r²SCAN+rVV10 gives Rb₂Te₃ (Pnma) a formation energy per atom of -0.87 eV/atom. PBEsol gives Ni2P (P42/mnm) a formation energy per atom of -0.12 eV/atom. When Ni2P (P-62m) is measured, the formation enthalpy is -44 kcal/mol (298 K). r2SCAN gives henmilite (Ca₂Cu[B(OH)₄]₂(OH)₄) a formation energy per atom of -1.65 eV/atom. r2SCAN gives Sc₆VO₁₂ (R3̄) a formation energy per atom of -3.43 eV/atom. r2SCAN gives Y₂RhSi₂ (P4/mbm) a formation energy per atom of -0.99 eV/atom. r2SCAN predicts that La₂FeZnN (P4/mmm) has a formation energy per atom of -0.68 eV/atom. vdW-DF-cx predicts that AgBiTe₂ (R3̄m) (P3̄m1 before relaxation) has a formation energy per atom of -0.11 eV/atom. r2SCAN gives K₃Ta₂AsS₁₁ (Cc) a formation energy per atom of -0.98 eV/atom.